Calculated properties

With PBEsol+D3(BJ), we obtain for MgBr$_{2}$ [P6$_{3}$/mmc] a unit cell volume of 179.4 Å³ and a number of formula units Z of 2.